Computed values

Ir6 Mg5 Nb1 (space group Immm, no. 71) was studied in r2SCAN, where its real part of the dielectric constant at a wavelength of 633 nm equals 1.1 and its imaginary part of the dielectric constant at a wavelength of 633 nm equals 21.
Within r2SCAN, Cu1 Pd1 Rh1 Sb1 (space group F-43m, no. 216) is found to have a real part of the dielectric constant at a wavelength of 633 nm of -2.9 and an imaginary part of the dielectric constant at a wavelength of 633 nm of 12.
CaHgGe (space group P63mc) was studied in r2SCAN, where its real part of the dielectric constant at a wavelength of 633 nm equals 24 and its imaginary part of the dielectric constant at a wavelength of 633 nm equals 30.
Ag2 Bi1 Pd1 (space group F-43m, no. 216) was studied in r2SCAN, where its real part of the dielectric constant at a wavelength of 633 nm equals -4.8 and its imaginary part of the dielectric constant at a wavelength of 633 nm equals 22.
Within r2SCAN, As1 Pd2 Pt1 Sr1 (space group P4/nmm, no. 129) is found to have a real part of the dielectric constant at a wavelength of 633 nm of -1.0 and an imaginary part of the dielectric constant at a wavelength of 633 nm of 17.
Within r2SCAN, Au2AgSn (space group Pmmn) is found to have a real part of the dielectric constant at a wavelength of 633 nm of -15 and an imaginary part of the dielectric constant at a wavelength of 633 nm of 27.
Pt5 Rh1 W2 (space group Amm2, no. 38) was studied in r2SCAN, where its real part of the dielectric constant at a wavelength of 633 nm equals 5.8 and its imaginary part of the dielectric constant at a wavelength of 633 nm equals 36.
Within r2SCAN, La4 Zn1 (space group I4/mmm, no. 139) is found to have a real part of the dielectric constant at a wavelength of 633 nm of -6.6 and an imaginary part of the dielectric constant at a wavelength of 633 nm of 23.
Ba1 Pt2 Sb1 Sn1 (space group P21/m, no. 11) was studied in r2SCAN, where its real part of the dielectric constant at a wavelength of 633 nm equals -6.5 and its imaginary part of the dielectric constant at a wavelength of 633 nm equals 12.
Ta2Ni3Ir3 (space group Pmmm) was studied in r2SCAN, where its real part of the dielectric constant at a wavelength of 633 nm equals 15 and its imaginary part of the dielectric constant at a wavelength of 633 nm equals 42.
Cs2 Hg1 I1 (space group Cmcm, no. 63) was studied in r²SCAN+rVV10, where its real part of the dielectric constant at a wavelength of 633 nm equals 1.9 and its imaginary part of the dielectric constant at a wavelength of 633 nm equals 1.9.
Within r2SCAN, BaIn2Sn4 (space group Cmmm) is found to have a real part of the dielectric constant at a wavelength of 633 nm of -11 and an imaginary part of the dielectric constant at a wavelength of 633 nm of 20.
Au1 Nb1 (space group Cmme, no. 67) was studied in r2SCAN, where its real part of the dielectric constant at a wavelength of 633 nm equals -5.2 and its imaginary part of the dielectric constant at a wavelength of 633 nm equals 21.
Within r2SCAN, ordered ZrGe0.75Si0.25 (space group Pm, no. 6) is found to have a real part of the dielectric constant at a wavelength of 633 nm of 1.3 and an imaginary part of the dielectric constant at a wavelength of 633 nm of 18.
Ge1 Sn3 Zr5 (space group P63/mcm, no. 193) was studied in r2SCAN, where its real part of the dielectric constant at a wavelength of 633 nm equals 6.0 and its imaginary part of the dielectric constant at a wavelength of 633 nm equals 22.
Within r²SCAN+rVV10, Ba6 O1 S1 Sn2 (space group Fm-3m, no. 225) is found to have a real part of the dielectric constant at a wavelength of 633 nm of 6.5 and an imaginary part of the dielectric constant at a wavelength of 633 nm of 14.
Within r²SCAN+rVV10, Ag3 Sc3 Te8 Ti1 (space group R-3m, no. 166) is found to have a real part of the dielectric constant at a wavelength of 633 nm of 11 and an imaginary part of the dielectric constant at a wavelength of 633 nm of 7.5.
Within r2SCAN, Ba2 C5 Ca2 Ni3 (space group C2/m, no. 12) is found to have a real part of the dielectric constant at a wavelength of 633 nm of 3.7 and an imaginary part of the dielectric constant at a wavelength of 633 nm of 8.8.
Within r2SCAN, Ce1 Fe2 Si2 (space group I4/mmm, no. 139) is found to have a real part of the dielectric constant at a wavelength of 633 nm of 0.96 and an imaginary part of the dielectric constant at a wavelength of 633 nm of 16.
Within r2SCAN, N1 S1 Y2 (space group R3m, no. 160) is found to have a real part of the dielectric constant at a wavelength of 633 nm of 6.7 and an imaginary part of the dielectric constant at a wavelength of 633 nm of 6.9.
Ni1 Pt1 Rh1 V1 (space group I-4m2, no. 119) was studied in r2SCAN, where its real part of the dielectric constant at a wavelength of 633 nm equals 6.8 and its imaginary part of the dielectric constant at a wavelength of 633 nm equals 53.
Within r2SCAN, BaAl2Si2 (space group Pnma) is found to have a real part of the dielectric constant at a wavelength of 633 nm of 28 and an imaginary part of the dielectric constant at a wavelength of 633 nm of 17.
La8Sn3Te4S (space group R-3m) was studied in r²SCAN+rVV10, where its real part of the dielectric constant at a wavelength of 633 nm equals 5.7 and its imaginary part of the dielectric constant at a wavelength of 633 nm equals 9.2.
Hf3RhN (space group Cmcm) was studied in r2SCAN, where its real part of the dielectric constant at a wavelength of 633 nm equals -0.12 and its imaginary part of the dielectric constant at a wavelength of 633 nm equals 18.